Simulation summary

HSE gives MnGa<sub>2</sub>Se<sub>4</sub>(101) surface in P-42m (terminated by a half layer of GaSe<sub>2</sub>, with Se beneath, from the bulk band edges) a surface EA of 4.22 eV.
r²SCAN+U gives CuMnFe4O8 in F-43m an average partial charge on copper by Bader partitioning of 1.12 e, an average partial charge on manganese by Bader partitioning of 1.55 e, an average partial charge on iron by Bader partitioning of 1.90 e and an average partial charge on oxygen by Bader partitioning of -1.28 e.